r2SCAN+rVV10 with HSE06 band edges gives F on Se's site in AgCd2InSe4 [I-42m] (remark: further charges may be stable) a (+/-) CTL above the VBM of 1.18 eV and a (+/-) CTL below the CBM of 0.02 eV.
HSE06 gives Rh_{Na} in orthorhombic ZrRhNaO4 [Imma] a (+/0) CTL above the VBM of 1.75 eV, a (+/0) CTL below the CBM of 1.33 eV, a (0/-) CTL above the VBM of 2.24 eV and a (0/-) CTL below the CBM of 0.84 eV.
r2SCAN with HSE06 band edges predicts that V_{C} in trigonal SiC [P3m1] (1c position, (x, y, z) = (2/3, 1/3, 0.95)) has a (2+/+) CTL above the VBM of 1.62 eV, a (2+/+) CTL below the CBM of 1.01 eV, a (+/0) CTL above the VBM of 1.88 eV and a (+/0) CTL below the CBM of 0.75 eV.
r2SCAN+rVV10 with HSE06 band edges gives W_{Nb} in orthorhombic NbK3Se4 [Pnma] a (+/0) CTL above the VBM of 1.65 eV, a (+/0) CTL below the CBM of 1.01 eV, a (0/-) CTL above the VBM of 2.40 eV and a (0/-) CTL below the CBM of 0.25 eV.
r2SCAN with HSE06 band edges predicts that C on O's site in monoclinic RbTaO3 [C2/m] (site 4i at 0.12 0 0.45) has a (4+/3+) CTL above the VBM of 1.86 eV and a (4+/3+) CTL below the CBM of 3.28 eV.
r2SCAN with HSE06 band edges gives interstitial H in YZnPO [R-3m] a (+/-) CTL above the VBM of 0.23 eV and a (+/-) CTL below the CBM of 1.81 eV.
HSE06 predicts that N_{Te} in tetragonal ordered AgIn0.5Ga0.5Te2 [I-4] has a (0/-) CTL above the VBM of 0.04 eV and a (0/-) CTL below the CBM of 1.09 eV.
HSE06 gives Ga on Zn's site in ZnGa2SiAs4 [I-42m] a (+/0) CTL above the VBM of 1.68 eV and a (+/0) CTL below the CBM of 0.00 eV.
DD-RSH-CAM gives Cl_{Se} in monoclinic SrTeSe2 [Pm] (Wyckoff position 2c at (0.51, 0.25, 0.14)) a (+/0) CTL above the VBM of 0.97 eV and a (+/0) CTL below the CBM of 0.00 eV.
r2SCAN with HSE06 band edges predicts that Rb on Cs's site in CsRb2CdH5 [I4/mcm] has a (2+/0) CTL above the VBM of 0.92 eV and a (2+/0) CTL below the CBM of 2.86 eV.
HSE06 gives the Hf_{Al}-V_{O} complex in alpha-Al2O3 a (0/-) CTL above the VBM of 6.56 eV, a (0/-) CTL below the CBM of 1.54 eV, a (-/2-) CTL above the VBM of 7.29 eV, a (-/2-) CTL below the CBM of 0.82 eV, a (2-/3-) CTL above the VBM of 7.73 eV and a (2-/3-) CTL below the CBM of 0.37 eV.
HSE06 gives Cr on Sn's site in NaSn2(PO4)3 [R-3c] a (+/0) CTL above the VBM of 0.08 eV, a (+/0) CTL below the CBM of 5.28 eV, a (0/-) CTL above the VBM of 1.58 eV and a (0/-) CTL below the CBM of 3.78 eV.
DD-RSH-CAM predicts that Tl_{Pb} in monoclinic Ti3Pb2O8 [C2/m] has a (+/-) CTL above the VBM of 1.26 eV and a (+/-) CTL below the CBM of 2.41 eV.
r2SCAN+rVV10 with HSE06 band edges gives V_{Te} in monoclinic Be2MgTe3 [Cc] (at (0.36, 0.23, 0.63), Wyckoff 4a) (remark: further charges may be stable) a (-/2-) CTL above the VBM of 2.44 eV and a (-/2-) CTL below the CBM of 0.32 eV.
r2SCAN+rVV10 with HSE06 band edges predicts that C on P's site in Sr2ZnSbP [P21/m] has a (0/-) CTL above the VBM of 0.39 eV and a (0/-) CTL below the CBM of 0.61 eV.
r2SCAN with HSE06 band edges predicts that H_{i} in tetragonal AlAg2BS4 [I-4] has a (+/-) CTL above the VBM of 1.45 eV and a (+/-) CTL below the CBM of 1.78 eV.
r2SCAN+rVV10 with HSE06 band edges gives Sb on Ge's site in chalcopyrite CdGeAs2 [I-42d] a (+/0) CTL above the VBM of 0.52 eV and a (+/0) CTL below the CBM of 0.00 eV.
r2SCAN with HSE06 band edges predicts that V_{Te} in hexagonal BaGeTeO6 [P-6c2] has a (-/2-) CTL above the VBM of 3.55 eV, a (-/2-) CTL below the CBM of 1.40 eV, a (3-/4-) CTL above the VBM of 4.40 eV and a (3-/4-) CTL below the CBM of 0.55 eV.
DD-RSH-CAM predicts that Sc_{Mg} in hexagonal MgCN2 [P63/mmc] (remark: further charges may be stable) has a (+/-) CTL above the VBM of 5.02 eV and a (+/-) CTL below the CBM of 1.59 eV.
HSE06 predicts that N on Se's site in Th2Se5 [Pbcn] (site 8d at 0.11 0.1 0.36) has a (0/-) CTL above the VBM of 0.00 eV and a (0/-) CTL below the CBM of 1.36 eV.
r2SCAN with HSE06 band edges predicts that H_{i} in tetragonal ordered Sr0.8Ca0.2O [I4/m] has a (+/-) CTL above the VBM of 3.36 eV and a (+/-) CTL below the CBM of 1.53 eV.
HSE06 gives V_{S} in 2H-MoS2 (remark: The perfect crystal gains by a distortion that a defect or a carrier set off in another calculation, so it is probably unstable at 0 K, and these numbers are for the undistorted form) a (0/-) CTL above the VBM of 0.86 eV and a (0/-) CTL below the CBM of 0.49 eV.
HSE06 predicts that O_{F} in monoclinic Sn3F8 [P21/c] (crystallographic site 4e, x/a = 0.31, y/b = 0.04, z/c = 0.14) has a (+/-) CTL above the VBM of 1.44 eV and a (+/-) CTL below the CBM of 3.06 eV.
r2SCAN+rVV10 with HSE06 band edges gives Mg_{Nd} in rhombohedral NdTlS2 [R-3m] (remark: 4f levels left out) a (0/-) CTL above the VBM of 0.01 eV and a (0/-) CTL below the CBM of 2.15 eV.
HSE06 gives La_{i} in orthorhombic Zn2La2O5 [Pnma] a (3+/2+) CTL above the VBM of 3.05 eV and a (3+/2+) CTL below the CBM of 0.35 eV.
HSE06 gives Se_{P} in monoclinic Ag2P3 [C2/m] (on the 8j site with fractional coordinates 0.17, 0.38, 0.68) a (+/0) CTL above the VBM of 0.84 eV, a (+/0) CTL below the CBM of 0.18 eV, a (0/-) CTL above the VBM of 0.94 eV and a (0/-) CTL below the CBM of 0.08 eV.
HSE06 gives V_{O} in quartz-type BAsO4 [P3121] (Wyckoff position 6c at (0.13, 0.72, 0.29)) a (2+/0) CTL above the VBM of 2.37 eV and a (2+/0) CTL below the CBM of 4.20 eV.
HSE06 gives V_{Ba} in orthorhombic MgBa2As2 [Cmc21] (at (0, 0.04, 0), Wyckoff 4a) (remark: further charges may be stable) a (2+/2-) CTL above the VBM of 0.27 eV and a (2+/2-) CTL below the CBM of 1.20 eV.
HSE06 predicts that interstitial Au in amorphous TiO2 (mean over sites) (remark: this method failed its lab check; a learned potential made the glass; the carrier often lies away from the defect) has a (+/0) CTL above the VBM of 3.56 eV, a (+/0) CTL below the CBM of 0.68 eV, a (0/-) CTL above the VBM of 3.54 eV, a (0/-) CTL below the CBM of 0.71 eV, a (+/-) CTL above the VBM of 3.55 eV and a (+/-) CTL below the CBM of 0.69 eV.
r2SCAN with HSE06 band edges gives Sb on Te's site in Sr2MgTeO6 [C2/m] (remark: further charges may be stable) a (0/-) CTL above the VBM of 1.15 eV and a (0/-) CTL below the CBM of 3.44 eV.
r2SCAN+rVV10 with HSE06 band edges gives As_{Se} in triclinic TeSe [P1] (at (0.73, 0.77, 0.84), Wyckoff 1a) (remark: further charges may be stable) a (+/-) CTL above the VBM of 0.07 eV and a (+/-) CTL below the CBM of 0.94 eV.
HSE06 predicts that Er_{i} in orthorhombic CuErS2 [Pnma] (remark: 4f levels left out) has a (3+/2+) CTL above the VBM of 1.65 eV, a (3+/2+) CTL below the CBM of 1.00 eV, a (2+/+) CTL above the VBM of 2.04 eV and a (2+/+) CTL below the CBM of 0.62 eV.